1. Ca2Mn3O8 (C2/m): r2SCAN+U unit cell volume (26 atoms) 299.8 Å³
2. rhombohedral palladium oxide Pd3O8 (R-3): DFT (PBEsol) unit cell volume (hexagonal axes) 359.3 Å³, number of formula units Z 3